Computed values

r²SCAN+rVV10 predicts that BaBiO2Cl in P4/mmm, No. 123 has a unit-cell volume (10 atoms) of 208.7 Å³. hybrid DFT (HSE06) gives K2NaOI in P4/mmm, No. 123 a cell volume (Z = 1) of 136.6 Å³. DFT (r2SCAN) predicts that AgCu2Sn in Amm2, No. 38 has a unit-cell volume of 252.3 Å³ and a number of atoms in the cell of 16. rSCAN predicts that Ga4TeSeS2 in Pm, No. 6 has a conventional cell volume of 209.4 Å³ and a number of formula units Z of 1.